Simulation summary

hexagonal BiCu2Ba2As in P-6m2, no. 187, P-6m2-type order, 0% pairs of dissimilar atoms / DFT (PBEsol) / density of electronic states g(E) within roughly 0.4 eV on either side of the Fermi level 0.296 states/eV per atom
tetragonal Rh4TiMg3 in P4/mmm, no. 123, Ti_Mg^{×} (site 2 of 3), 32-atom supercell / hybrid DFT (HSE06) / density of electronic states g(E) within roughly 0.4 eV on either side of the Fermi level 0.277 states/eV per atom